3R delafossite YCuO2 by r2SCAN+rVV10 → electric field gradient Vzz at the Cu site -8.99 10²¹ V/m², EFG asymmetry parameter η at Cu 0.00, zero-field ⁶³Cu NQR line frequency 23.92 MHz, ⁶³Cu quadrupole coupling constant 47.85 MHz